At the HSEsol level, rubidium chlorate (RbClO3) (space group #160) shows a heat of formation of -0.8 eV/atom. In experiments on RbClO3 (R3m), the formation enthalpy is -93.8 kcal/mol (298 K).
At the LDA level, Ga3NAs2 (space group I-4m2) (+1.5% biaxial strain in the (001) plane) shows a strain energy Es of 3.718 meV per atom and a mean in-plane stress (negative in compression) of 2.187 GPa.
At the r²SCAN level, Cu1 Hf1 In1 S2 Se1 (space group #63) shows a magnitude of the In quadrupole coupling constant of 61.9 MHz, a highest-frequency In NQR line of 9.58 MHz, a hafnium electric field gradient (Vzz) of 11.3 ×10²¹ V/m², an EFG asymmetry parameter η at the Hf site of 0.04, a magnitude of the Hf quadrupole coupling constant of 919 MHz and a highest-frequency Hf NQR line of 197 MHz.
According to r²SCAN, Au2 Ba5 Sr3 (space group #72) has a total spin mag. moment incl. SO coupling of 0.06 μB per formula unit.
According to HSE06, ordered Sr0.5Ca0.5Lu2O4 (space group #38) has a calculated minimum direct band gap of 4.868 eV.
According to PBE0, the vacancy–indium complex (V_O–In_Hf) in monoclinic hafnia (space group #14) has a binding energy Eb (In_Hf^{×} + V_O^{••} ⇌ (In_Hf–V_O)^{••}, positive = bound) of 0.69 eV, a binding energy Eb (In_Hf′ + V_O^{••} ⇌ (In_Hf–V_O)^{•}, positive = bound) of 1.05 eV, a binding energy Eb (In_Hf′ + V_O^{×} ⇌ (In_Hf–V_O)′, positive = bound) of 1.65 eV, a binding energy Eb (In_Hf′ + V_O′ ⇌ (In_Hf–V_O)′′, positive = bound) of 1.51 eV and a binding energy Eb (In_Hf′ + V_O′′ ⇌ (In_Hf–V_O)′′′, positive = bound) of 1.48 eV.
According to r²SCAN, Hf1 Mg1 Pt1 Zn1 (space group #216) has a Pugh ratio (K/G) of 2.84, a longitudinal wave velocity of 4.16 km s⁻¹, a transverse sound velocity of 2.04 km s⁻¹, an average sound velocity of 2.29 km s⁻¹, a Debye temperature θD of 266 K and a theoretical minimum κL of 0.70 W m⁻¹ K⁻¹.
According to r²SCAN, Nb2 Pd9 Te1 (space group #123) has an absorption cross section per unit volume of a small sphere in water from 400 to 700 nm of 9.5 μm²/μm³ and an absorption cross section per unit volume of a small sphere in water from 700 to 1350 nm of 3.0 μm²/μm³.
According to rVV10, tetradymite-type Sb2SeTe2 (space group #166) has a C44 of 21.42 GPa and a Poisson's ratio (Voigt–Reuss–Hill average) of 0.254.
At the r2SCAN with spin–orbit coupling level, Cs3RbK4Br8 (space group R-3m) shows a valence-band spin splitting of 0.00 meV, a linear spin-splitting coefficient for holes of 0.00 eV Å, a spin-orbit-induced spin splitting in the conduction band of 0.00 meV and a SOC-induced spin-splitting parameter α (conduction band) of 0.00 eV Å.
At the SOGGA level, yttrium disilicide (YSi2) (space group #191) (remark: without LO-TO splitting) shows a highest phonon wavenumber at q = 0 (without LO–TO splitting) of 429 cm⁻¹.
According to r²SCAN, beta-bismuth trifluoride has an average on-site force constant of Bi of 186 N/m and an average on-site force constant of F of 74 N/m.
According to r²SCAN, Hf2 Ni4 Sb4 Zr1 (space group #121) has a one-dimensional rms displacement of Hf atoms at 0 K of 0.029 Å, a one-dimensional rms displacement of Zr atoms at 0 K of 0.034 Å, a one-dimensional rms displacement of Ni atoms at 0 K of 0.040 Å and a one-dimensional rms displacement of Sb atoms at 0 K of 0.033 Å.
According to r²SCAN, NaInSi2O6 clinopyroxene has a vibrational free energy at 50 K of 85 meV per atom, a vibrational free energy at 100 K of 84 meV per atom, a vibrational free energy at 200 K of 76 meV per atom, a vibrational free energy at 298 K of 62 meV per atom, a vibrational free energy at 600 K of -13 meV per atom and a vibrational free energy at 1000 K of -165 meV per atom.
According to r²SCAN, Cu2 Ge1 La1 Si1 (space group #107) has a CIE 1976 lightness of 74, a CIELAB a* of -1, a b* of 0.00 and a CIELAB chroma C* of 1.
At the r²SCAN level, Cu3 Mn1 Se4 (space group #215) shows a shortest Mn–Se bond length of 2.36 Å and a shortest Cu–Se bond length of 2.40 Å.
At the an optimally tuned hybrid with spin-orbit coupling level, Bi3O4Cl (space group C2/c) (on the r2SCAN structure) shows a calculated minimum vertical gap between the valence and conduction bands of 3.69 eV.
According to r²SCAN, Ag1 Cd1 Zr2 (space group #99) has a phonon contribution to the resistivity at T = 300 K along the best-conducting axis of 20.29 μΩ-cm, a maximum-to-minimum directional resistivity ratio of 2.21, a phonon contribution to the resistivity at 77 K (Ziman formula, r2SCAN meta-GGA) of 4.72 μΩ-cm, a r2SCAN relative temperature coefficient of the electron-phonon resistivity, d(ln ρ)/dT, at 300 K of 0.350 % per K, a Drude relaxation time at 300 K (r2SCAN) of 14.9 fs and a ħω_p (r²SCAN) of 3.64 eV.
At the r2SCAN+rVV10 level, Ag1 Ba12 Rh5 (space group #12) shows a heat of formation of -0.2 eV/atom.
At the HSE06 level, Li3 Mg1 Ni3 O8 Ru1 (space group #3) shows a calculated bandgap of 1.9 eV.
At the r2SCAN with HSE06 band edges level, a fluorine-on-oxygen substitution (F_O) in O4 Se3 Sr4 (space group #6) (1b site (0.67, 0.5, 0.33)) (remark: further charges may be stable) shows a N_unpaired (q = +1) of 0.00 and a N_unpaired (q = 0) of 1.
At the r2SCAN+U level, NiTiWO6 (space group P-31c) shows a modulus of rigidity of 82.0 GPa, an E of 210 GPa, a Poisson's ratio ν of 0.28, a crystal density of 6.63 g/cc, a K of 150 GPa and a universal anisotropy index A^U of 0.44.
At the r2SCAN+U level, ZnCrSiO5 (space group P-1) (remark: has imaginary modes; without LO-TO splitting) shows a highest phonon wavenumber at q = 0 (without LO–TO splitting) of 977 cm⁻¹.
According to r2SCAN shifted to the HSE06 gap, ordered Cs1.5K0.5HgH4 (space group #164) has a refractive index in the long-wavelength limit of 1.80, an ion-clamped dielectric constant of 3.24, a n at 589 nm of 1.86, a long-wavelength refractive-index anisotropy of 0.002, a Δn(589 nm) of 0.000 and an Abbe number of 19.
At the r²SCAN level, Cu2TiSb (space group P4/mmm) shows a Cu 3d contribution to N(EF) in states per eV per Cu atom of 0.091, a Ti 3d contribution to N(EF) in states per eV per Ti atom of 1.18, a Sb 5s contribution to N(EF) in states per eV per Sb atom of 0.003 and a Sb 5p contribution to N(EF) in states per eV per Sb atom of 0.081.
At the r2SCAN with HSE06's shift level, amorphous B39Zn39Si22 oxide (remark: a learned potential made the glass) shows a refractive index n at λ = 633 nm of 1.636.
At the r2SCAN+rVV10 level, S4 Te1 Zr1 (space group #10) shows an elastic stiffness constant C44 of 9.0 GPa, an elastic stiffness constant C55 of 10.5 GPa, an elastic stiffness constant C66 of 49.6 GPa, an elastic stiffness constant C15 of 4.4 GPa, an elastic stiffness constant C25 of -4.2 GPa and an elastic stiffness constant C35 of 0.0 GPa.
According to r²SCAN, Mg4P6ON12 (space group I-43m) has a magnesium electric field gradient (Vzz) of -1.62 ×10²¹ V/m², an EFG asymmetry parameter η at the Mg site of 0.00, a magnitude of the Mg quadrupole coupling constant of 7.77 MHz, a highest-frequency Mg NQR line of 2.33 MHz, a phosphorus electric field gradient (Vzz) of -0.99 ×10²¹ V/m² and an EFG asymmetry parameter η at the P site of 0.00.
At the vdW-DF-cx level, VCo2Zn (space group Fm-3m) shows a mean atomic volume of 11 Å^3/atom.
At the r2SCAN+rVV10 level, B1 F1 O4 Pb3 (space group #57) shows a hole effective mass along a of 0.80 m₀, a b-axis hole mass mh,b of 2.5 m₀ and a hole effective mass along the c axis of 4.1 m₀.
At the r²SCAN level, Mo1 N3 Y1 (space group #15) shows a specific heat capacity at constant volume cV (T = 298 K) of 0.403 J g⁻¹ K⁻¹.
At the r2SCAN with spin–orbit coupling level, Bi1 Br6 K2 Na1 (space group #14) shows a valence-band spin splitting of 0.00 meV, a linear spin-splitting coefficient for holes of 0.00 eV Å, a spin-orbit-induced spin splitting in the conduction band of 0.00 meV and a SOC-induced spin-splitting parameter α (conduction band) of 0.00 eV Å.